First-principles data

HSE06+D3 run on HfZrTiS4Se2 (space group #8) finished: cell volume per atom = 23 Å³/atom
PBEsol run on Ti2CrPt (space group #40) (remark: not the ground state) finished: cell volume per atom = 14 Å³/atom
r²SCAN+rVV10 run on La4AgSe2S (space group #10) finished: cell volume per atom = 28 Å³/atom
r2SCAN run on Zn2Ga3Sn (space group #63) finished: cell volume per atom = 18 Å³/atom
r2SCAN run on SrCaY2In4 (space group R-3m) finished: cell volume per atom = 28 Å³/atom
SOGGA run on Hg2Zn4S3Se3 (space group #156) finished: cell volume per atom = 23 Å³/atom
r²SCAN+rVV10 run on Rb2NbI6 (space group #12) finished: cell volume per atom = 41 Å³/atom
r2SCAN run on La2HgC2 (space group #15) finished: cell volume per atom = 23 Å³/atom